hexagonal Ta4MnSe8 in No. 194 / r2SCAN / ΔE_hull 0.0 meV/atom / cohesive energy per atom 5.22 eV/atom / electronic density of states at the Fermi level N(E_F) 0.24 per eV per atom / Sommerfeld parameter γ from the bare DOS at E_F 7.3 mJ/(mol K²) / ρ_calc 8.47 g/cm³ / formation energy per atom including spin-orbit coupling -0.962 eV/atom
tetragonal MnTl2RbS4 in No. 121 / r2SCAN+rVV10 / ΔE_hull 96 meV/atom / cohesive energy per atom 3.34 eV/atom / electronic density of states at the Fermi level N(E_F) 0.18 per eV per atom / Sommerfeld parameter γ from the bare DOS at E_F 3.44 mJ/(mol K²) / ρ_calc 5.49 g/cm³ / formation energy per atom including spin-orbit coupling -0.652 eV/atom
Zr2PdPt9 in P4/mmm / r2SCAN / ΔE_hull 7 meV/atom / cohesive energy per atom 6.31 eV/atom / electronic density of states at the Fermi level N(E_F) 0.80 per eV per atom / Sommerfeld parameter γ from the bare DOS at E_F 22.6 mJ/(mol K²) / ρ_calc 17.77 g/cm³ / formation energy per atom including spin-orbit coupling -0.741 eV/atom
rhombohedral Ni4BaSb2 in No. 166 / r2SCAN / ΔE_hull 53 meV/atom / cohesive energy per atom 4.05 eV/atom / electronic density of states at the Fermi level N(E_F) 0.50 per eV per atom / Sommerfeld parameter γ from the bare DOS at E_F 8.33 mJ/(mol K²) / ρ_calc 7.71 g/cm³ / formation energy per atom including spin-orbit coupling -0.374 eV/atom
orthorhombic Zn5PtLa2 in No. 63 / r2SCAN / ΔE_hull 31 meV/atom / cohesive energy per atom 3.18 eV/atom / electronic density of states at the Fermi level N(E_F) 0.55 per eV per atom / Sommerfeld parameter γ from the bare DOS at E_F 10.40 mJ/(mol K²) / ρ_calc 8.21 g/cm³ / formation energy per atom including spin-orbit coupling -0.560 eV/atom
orthorhombic IrLaAs2 in No. 63 / r2SCAN / ΔE_hull 80 meV/atom / cohesive energy per atom 5.25 eV/atom / electronic density of states at the Fermi level N(E_F) 0.30 per eV per atom / Sommerfeld parameter γ from the bare DOS at E_F 2.84 mJ/(mol K²) / ρ_calc 9.53 g/cm³ / formation energy per atom including spin-orbit coupling -1.040 eV/atom
orthorhombic Sn4Mn4Pr3 in No. 71 / r2SCAN / ΔE_hull 0.0 meV/atom / electronic density of states at the Fermi level N(E_F) 0.52 per eV per atom / Sommerfeld parameter γ from the bare DOS at E_F 13.4 mJ/(mol K²) / ρ_calc 6.99 g/cm³ / total magnetic moment without the 4f contribution 0.00 μB per formula unit / formation energy per atom including spin-orbit coupling -0.536 eV/atom
monoclinic niobium triselenide (NbSe3) in No. 11 / r2SCAN+rVV10 / ΔE_hull 29 meV/atom / cohesive energy per atom 4.49 eV/atom / electronic density of states at the Fermi level N(E_F) 0.29 per eV per atom / Sommerfeld parameter γ from the bare DOS at E_F 2.76 mJ/(mol K²) / ρ_calc 6.41 g/cm³; vs measured: NbSe3 (monoclinic, Pm): density 6.406 g/cm³
tetragonal Mn2YBaO5 in No. 123 / r2SCAN / ΔE_hull 0.0 meV/atom / cohesive energy per atom 5.80 eV/atom / electronic density of states at the Fermi level N(E_F) 0.08 per eV per atom / Sommerfeld parameter γ from the bare DOS at E_F 1.80 mJ/(mol K²) / ρ_calc 5.98 g/cm³
CaIn(PO4)2 in C2/m / r2SCAN / ΔE_hull 102 meV/atom / cohesive energy per atom 5.23 eV/atom / electronic density of states at the Fermi level N(E_F) 0.33 per eV per atom / Sommerfeld parameter γ from the bare DOS at E_F 9.4 mJ/(mol K²) / ρ_calc 3.66 g/cm³
Ti3C2As in P63/mmc / r2SCAN / ΔE_hull 0.0 meV/atom / cohesive energy per atom 6.37 eV/atom / electronic density of states at the Fermi level N(E_F) 0.57 per eV per atom / Sommerfeld parameter γ from the bare DOS at E_F 8.10 mJ/(mol K²) / ρ_calc 5.51 g/cm³
LaSc3Cu8 in P3m1 / r2SCAN / ΔE_hull 54 meV/atom / cohesive energy per atom 4.11 eV/atom / electronic density of states at the Fermi level N(E_F) 0.66 per eV per atom / Sommerfeld parameter γ from the bare DOS at E_F 18.6 mJ/(mol K²) / ρ_calc 6.92 g/cm³
rhombohedral Np3Tl4LiTe8 in No. 166 / r2SCAN+rVV10 / ΔE_hull 48 meV/atom / cohesive energy per atom 3.73 eV/atom / electronic density of states at the Fermi level N(E_F) 0.46 per eV per atom / Sommerfeld parameter γ from the bare DOS at E_F 17.3 mJ/(mol K²) / ρ_calc 7.79 g/cm³ / formation energy per atom including spin-orbit coupling -0.822 eV/atom
monoclinic Sn3Ga5Ba2 in No. 15 / r2SCAN / ΔE_hull 25 meV/atom / cohesive energy per atom 3.26 eV/atom / electronic density of states at the Fermi level N(E_F) 0.28 per eV per atom / Sommerfeld parameter γ from the bare DOS at E_F 6.6 mJ/(mol K²) / ρ_calc 6.23 g/cm³ / formation energy per atom including spin-orbit coupling -0.450 eV/atom
hexagonal AlCu3Y2 in No. 194 / r2SCAN / ΔE_hull 40 meV/atom / cohesive energy per atom 4.24 eV/atom / electronic density of states at the Fermi level N(E_F) 0.48 per eV per atom / Sommerfeld parameter γ from the bare DOS at E_F 6.78 mJ/(mol K²) / ρ_calc 6.25 g/cm³
cubic Tc2TaHf in No. 225 / r2SCAN / ΔE_hull 6 meV/atom / cohesive energy per atom 7.27 eV/atom / electronic density of states at the Fermi level N(E_F) 0.78 per eV per atom / Sommerfeld parameter γ from the bare DOS at E_F 7.36 mJ/(mol K²) / ρ_calc 13.98 g/cm³ / formation energy per atom including spin-orbit coupling -0.565 eV/atom
tetragonal Pd14MnV in No. 123 / r2SCAN / ΔE_hull 12 meV/atom / cohesive energy per atom 4.27 eV/atom / electronic density of states at the Fermi level N(E_F) 1.01 per eV per atom / Sommerfeld parameter γ from the bare DOS at E_F 38.2 mJ/(mol K²) / ρ_calc 11.2 g/cm³
tetragonal Rh2RuY3 in No. 123 / r2SCAN / ΔE_hull 0.0 meV/atom / cohesive energy per atom 5.63 eV/atom / electronic density of states at the Fermi level N(E_F) 0.38 per eV per atom / Sommerfeld parameter γ from the bare DOS at E_F 5.34 mJ/(mol K²) / ρ_calc 8.03 g/cm³
YCo2SiB in I4mm / r2SCAN / ΔE_hull 72 meV/atom / cohesive energy per atom 5.46 eV/atom / electronic density of states at the Fermi level N(E_F) 0.40 per eV per atom / Sommerfeld parameter γ from the bare DOS at E_F 4.70 mJ/(mol K²) / ρ_calc 6.34 g/cm³
ErPdAl in P-62m / r2SCAN / ΔE_hull 13 meV/atom / electronic density of states at the Fermi level N(E_F) 0.63 per eV per atom / Sommerfeld parameter γ from the bare DOS at E_F 4.47 mJ/(mol K²) / ρ_calc 8.62 g/cm³
hexagonal Ni6LaSi4 in No. 187 / r2SCAN / ΔE_hull 49 meV/atom / cohesive energy per atom 5.20 eV/atom / electronic density of states at the Fermi level N(E_F) 0.54 per eV per atom / Sommerfeld parameter γ from the bare DOS at E_F 14.1 mJ/(mol K²) / ρ_calc 7.01 g/cm³
monoclinic Mo2Ho2C3 in No. 12 / r2SCAN / ΔE_hull 31 meV/atom / electronic density of states at the Fermi level N(E_F) 0.36 per eV per atom / Sommerfeld parameter γ from the bare DOS at E_F 6.02 mJ/(mol K²) / ρ_calc 9.04 g/cm³
PdTeSe4 in C2/m / r2SCAN+rVV10 / ΔE_hull 57 meV/atom / cohesive energy per atom 3.07 eV/atom / electronic density of states at the Fermi level N(E_F) 0.10 per eV per atom / Sommerfeld parameter γ from the bare DOS at E_F 1.38 mJ/(mol K²) / ρ_calc 6.11 g/cm³ / formation energy per atom including spin-orbit coupling -0.111 eV/atom
hexagonal Ga3IrRh2Hf3 in No. 189 / r2SCAN / ΔE_hull 33 meV/atom / cohesive energy per atom 5.94 eV/atom / electronic density of states at the Fermi level N(E_F) 0.40 per eV per atom / Sommerfeld parameter γ from the bare DOS at E_F 8.37 mJ/(mol K²) / ρ_calc 12.72 g/cm³ / formation energy per atom including spin-orbit coupling -0.870 eV/atom
Bi3TeO7 in C2221 / r2SCAN / ΔE_hull 136 meV/atom / cohesive energy per atom 3.78 eV/atom / electronic density of states at the Fermi level N(E_F) 0.14 per eV per atom / Sommerfeld parameter γ from the bare DOS at E_F 3.6 mJ/(mol K²) / ρ_calc 8.54 g/cm³ / formation energy per atom including spin-orbit coupling -1.009 eV/atom
tetragonal Nb4BaO6 in No. 123 / r2SCAN / ΔE_hull 0.0 meV/atom / cohesive energy per atom 6.74 eV/atom / electronic density of states at the Fermi level N(E_F) 0.21 per eV per atom / Sommerfeld parameter γ from the bare DOS at E_F 5.5 mJ/(mol K²) / ρ_calc 6.96 g/cm³
monoclinic Pa3Fr4Si4O17 in No. 12 / r2SCAN / ΔE_hull 0.0 meV/atom / electronic density of states at the Fermi level N(E_F) 0.38 per eV per atom / Sommerfeld parameter γ from the bare DOS at E_F 25.2 mJ/(mol K²) / ρ_calc 6.35 g/cm³ / formation energy per atom including spin-orbit coupling -3.171 eV/atom
orthorhombic Ir5V3 in No. 65 / r2SCAN / ΔE_hull 43 meV/atom / cohesive energy per atom 6.74 eV/atom / electronic density of states at the Fermi level N(E_F) 0.56 per eV per atom / Sommerfeld parameter γ from the bare DOS at E_F 10.48 mJ/(mol K²) / ρ_calc 16.75 g/cm³ / formation energy per atom including spin-orbit coupling -0.536 eV/atom
ScCoIn in Pnma / r2SCAN / ΔE_hull 111 meV/atom / cohesive energy per atom 3.98 eV/atom / electronic density of states at the Fermi level N(E_F) 0.36 per eV per atom / Sommerfeld parameter γ from the bare DOS at E_F 2.52 mJ/(mol K²) / ρ_calc 6.63 g/cm³
Pt9Ag3B5 in P-62m / r2SCAN / ΔE_hull 78 meV/atom / cohesive energy per atom 5.48 eV/atom / electronic density of states at the Fermi level N(E_F) 0.22 per eV per atom / Sommerfeld parameter γ from the bare DOS at E_F 9.0 mJ/(mol K²) / ρ_calc 15.95 g/cm³ / formation energy per atom including spin-orbit coupling -0.123 eV/atom
triclinic Ga31Mo6 in No. 2 / r2SCAN / ΔE_hull 21 meV/atom / cohesive energy per atom 3.41 eV/atom / electronic density of states at the Fermi level N(E_F) 0.30 per eV per atom / Sommerfeld parameter γ from the bare DOS at E_F 26.3 mJ/(mol K²) / ρ_calc 7.09 g/cm³
Ti3V4Mo2 in C2/m / r2SCAN / ΔE_hull 32 meV/atom / cohesive energy per atom 4.93 eV/atom / electronic density of states at the Fermi level N(E_F) 1.08 per eV per atom / Sommerfeld parameter γ from the bare DOS at E_F 22.86 mJ/(mol K²) / ρ_calc 6.57 g/cm³